We ran PBEsol on LaMg2Bi2 in P-3m1 and found that its cell volume V is 150.7 Å³ and its number of formula units Z is 1.
When TaIrAu in Pnma is calculated with r2SCAN, the cell volume V (Z = 4) is 194.2 Å³.
We ran WC on fcc ruthenium metal and found that its cell volume V (4 atoms) is 54.11 Å³ and its volume per atom is 13.53 Å³.
When LiCoNbO4 in Imma is calculated with r2SCAN+U, the cell volume V (28 atoms) is 317.5 Å³.